Computed values

BEEF-vdW against the same mixture relaxed again predicts that YTi$_3$N$_5$ (Cmcm, #63) (compare: mixture) has a BEEF-vdW decomposition energy ΔE$_d$ (compound minus competing-phase mixture) of 30 meV atom⁻¹. BEEF-vdW against the same mixture relaxed again predicts that Ca$_2$Rh$_2$Sb (C2/c, #15) (compare: mixture) has a BEEF-vdW decomposition energy ΔE$_d$ (compound minus competing-phase mixture) of 28 meV atom⁻¹.